Crystal, Symmetry, Functional, Theoretical gap of one spin [eV]
monoclinic SrLa3Rh4O12, "Pm, monoclinic", HSE, 1.81
Rb2Co2NpS4, C2/m, HSE, 3.18
cubic Ba2HfIrO6, "Fm-3m, cubic", HSE, 4.07
Eu3MoO6, R-3, HSE, 4.76
monoclinic SrY(BO3)2, "C2/c, monoclinic", HSE, 7.08
trigonal Ba3Fe2InO9, "P-3m1, trigonal", HSE, 2.77
cubic CrMnBeAl, "F-43m, cubic", HSE, 0.77
rhombohedral Fr2BaZn3F12, "R-3m, rhombohedral", HSE, 7.86
Ag3CdCl6, P21/c, HSE, 3.29
cubic CsPa2O6, "Fd-3m, cubic", HSE, 5.24
monoclinic Cs3Cu2MnCl8, "P21/m, monoclinic", HSE, 5.13
NiAs-type CrTe, P63/mmc, HSE, 1.62
trigonal LiAc3Fe2O9, "P-3m1, trigonal", HSE, 3.10
SrMnNiP2, I-4m2, HSE, 1.10
rhombohedral Na4Pu3HfTe8, "R-3m, rhombohedral", HSE, 2.18
Mn2Rh2O7, Fd-3m, HSE, 4.15